{"compound": "UAs", "space_group": "Fm-3m", "method": "r²SCAN", "unit-cell volume (8 atoms) [Å³]": 210.6}
{"compound": "CaHfTiPt2", "space_group": "I-4m2", "method": "r2SCAN+SOC", "unit-cell volume (Z = 2) [Å³]": 213.2}
{"compound": "KScO2", "space_group": "R-3m", "method": "GGA-PBE", "unit-cell volume (hexagonal axes, 12 atoms) [Å³]": 168.8, "volume per atom [Å³]": 14.07}
{"compound": "BaCuH3", "space_group": "I4/mcm", "method": "r²SCAN", "unit-cell volume [Å³]": 245.8, "number of formula units Z": 4}
{"compound": "ZnNbCu4", "space_group": "F-43m", "method": "vdW-DF-cx", "unit-cell volume (Z = 4) [Å³]": 311.3}
{"compound": "Sc2In2GaN5", "space_group": "R3m", "method": "r²SCAN", "unit-cell volume (hexagonal axes) [Å³]": 344.4, "number of formula units Z": 3}
{"compound": "Na2InMoF8", "space_group": "Cmmm", "method": "r2SCAN+U", "unit-cell volume [Å³]": 339.6, "number of atoms in the cell": 24}
{"compound": "Ra3Am2MoO9", "space_group": "P-3m1", "method": "r²SCAN", "unit-cell volume (15 atoms) [Å³]": 247.7, "volume per atom [Å³]": 16.51}